Crystal & Symmetry & Case & Functional & Remark & E_surf [J/m2] \\
\hline
ThPt4Si & P6/mmm & (10-12)-oriented surface & PBEsol & - & 1.60 \\
FeCo2B & Pnma & (120) surface & r2SCAN & - & 2.82 \\
La2Rh2Sn & P4/mbm & (211) surface & r2SCAN & perhaps lowered by a distortion & 0.90 \\
CaBi2O4 & C2/m & (110)-oriented surface, d_slab = 13.3 Å & SevenNet-0 (machine-learned potential) & - & 0.49 \\
CuAl2Se3I & Cm & (010)-oriented surface, d_slab = 5.8 Å & PET-OMat-S+D3(BJ) (machine-learned potential) & - & 0.68 \\
alpha-Gd2S3 & - & (001)-oriented surface, d_slab = 7.5 Å & PET-OMat-S (machine-learned potential) & - & 0.63 \\
MgNbB4 & Pmmm & (031)-oriented surface & r2SCAN & - & 2.65 \\
MgIr2O6 & P4_2/mnm & (100)-oriented surface, outermost layer 3 O, subsurface MgIr2 & r2SCAN & - & 1.76 \\
Mg2Ir3Sb & P-3m1 & (11-20)-oriented surface & r2SCAN & - & 1.39 \\
MoRu2 & P6_3/mmc & (0001)-oriented surface, d_slab = 19.6 Å & HSE06 & doubtful: it includes the strain energy of another functional's geometry & 2.12 \\
ScC & Pnma & (001) surface & r2SCAN & - & 2.00 \\
MoCoGe4 & Pmc2_1 & (010)-oriented surface, d_slab = 16.1 Å & PET-OMat-S (machine-learned potential) & doubtful: the cells may differ in a second way, such as a distortion that only some of them made, so their differences needn't come from the stated change & 1.61 \\
Sc4ZnAl3 & R-3m & (10-10)-oriented surface & r2SCAN & - & 1.52 \\
MgNi2Bi4 & Cmcm & (001)-oriented surface, outermost layer 2 Bi, subsurface MgNi2 & r2SCAN+rVV10 & - & 0.30 \\
ordered As2Se1.5S1.5 & Cm & (401)-oriented surface & r2SCAN+rVV10 & - & 0.20 \\
SrSn2Sb2 & R-3m & (0001)-oriented surface & r2SCAN+rVV10 & - & 0.35 \\
TlLaCu6Al8O24 & Pm-3 & (110)-oriented surface & r2SCAN & may be polar & 1.50 \\
Ti4V3 & P2_1/m & (11-3)-oriented surface & r2SCAN & - & 2.06 \\
BaSi(PO4)2 & C2/m & (11-2)-oriented surface & r2SCAN & - & 0.68 \\
SrPdNiZn & R3m & (11-20)-oriented surface, d_slab = 8.5 Å & N12 & doubtful: it includes the strain energy of another functional's geometry & 1.02 \\
TiTaNi2Si2 & Amm2 & (010)-oriented surface, d_slab = 5.9 Å & HSE06 & doubtful: it includes the strain energy of another functional's geometry & 2.20 \\
La6In2N & Fm-3m & (111)-oriented surface, d_slab = 5.8 Å & PBEsol & - & 0.79 \\
Ti3Mn3Sn2 & Pn-3m & (110) surface & r2SCAN & - & 1.37 \\
HoCo2In & Pmma & (001)-oriented surface, outermost layer In, subsurface Ho & r2SCAN & - & 0.95 \\
YCu2Si2 & I4/mmm & (102) surface & r2SCAN & - & 1.59 \\
CsGaTe2 & C2/c & (110)-oriented surface & r2SCAN & - & 0.10 \\
YNb2B6 & P6/mmm & (10-10)-oriented surface, d_slab = 9.4 Å & HSE06 & doubtful: it includes the strain energy of another functional's geometry & 3.96 \\
Ti2TaZnC2 & P6_3/mmc & (0001)-oriented surface & r2SCAN & - & 1.71 \\
PdCu5Al2 & Pbam & (010)-oriented surface & r2SCAN & - & 1.76 \\
Mn3B & Cmcm & (021)-oriented surface, outermost layer Mn, subsurface MnB & r2SCAN & - & 2.22 \\
La2NiGa3 & P6/mmm & (0001)-oriented surface, spin-paired calculation & r2SCAN & - & 1.21 \\
Rb2CrF5 & Pnma & (100)-oriented surface, outermost layer Rb (out of RbCr), subsurface 2 F, F, Cr (out of RbCr), Rb2F4 and RbCr & r2SCAN+U & - & 0.33 \\